## Ba$_2$SiTeS$_3$ (Cc)
r2SCAN results
unit cell volume (Z = 4): 855.3 Å³